Computed values

1. AlTiO3 in Pnma: SevenNet-0 (machine-learned potential) volume 9 Å³ per atom
2. sodalite-type Ca4Al6O13 (100) deposited on SiC (100) (F-43m): r2SCAN+rVV10 shortest distance across 1.61 Å
3. Ba2CuAuAs2 in P-6m2: r2SCAN+rVV10 nearest neighbours (Au–As) 2.57 Å, nearest neighbours (Cu–As) 2.57 Å, nearest neighbours (Ba–Cu) 3.41 Å
4. PdLaF7 in P21/c: r2SCAN gap slope with pressure 30.2 meV/GPa, theoretical gap slope with log volume -1.17 eV, theoretical least direct gap slope with log volume -1.15 eV, hydrostatic bulk modulus 38.7 GPa
5. zinc sulfide (ZnS) in P3m1, +2.4% biaxial (0001) strain at constant perpendicular cell length: HSE06 theoretical band gap 3.1 eV [experimental value: unstrained ZnS (sphalerite, F-43m): band gap 3.6 eV]
6. C18H14N2O4 in P-1: r2SCAN+rVV10 energy of formation -0.2 eV per atom
7. defect chalcopyrite cadmium gallium telluride in I-4: r2SCAN+rVV10 bulk modulus 33 GPa
8. SbNO in Cc, +0.5% (001) biaxial strain: rev-vdW-DF2 theoretical band gap 1.1 eV
9. NpCs4S4 in I-42m: r2SCAN+rVV10 hole mass (in the ab plane) 34 m_e
10. FeIn4 in Im-3m, spins 120° spiral: rVV10 net moment 0.0 μB per atom
11. Y2RuSi in P21/m: HSE06 theoretical band gap 0.0 eV
12. URb2S4 in I4/mmm: r2SCAN+rVV10 nearest neighbours (U–S) 2.45 Å, nearest neighbours (Rb–S) 3.34 Å
13. 8H-silicon carbide, Al substitutional on Si, Wyckoff position 2b at (1/3, 2/3, 0.75): DD-RSH-CAM (remark: further charges may be stable) transition level above valence band (0/-1) 0.73 eV, transition level below conduction band (0/-1) 2.16 eV [experimental value: SiC (6H, P63mc): defect level above the valence band 0.249 eV (for Al, acceptor, one of several levels listed); SiC (phase not stated): defect level above the valence band 260 meV, or 0.26 eV (for Al, acceptor)]
14. AgPt2Fe in R-3m: r2SCAN magnetisation 0.73 T, spin polarisation at Fermi level -39 %
15. InAu6Mg3 in P21/m: r2SCAN density 12.67 g/cm³, energy above competing phases 25 meV/atom, cohesive energy 3.25 eV/atom, states at Fermi level 0.25 per eV per atom
16. Ga4NP3 in R3m: PBEsol lowest optical phonon at the zone centre (negative if imaginary) 63.52 cm⁻¹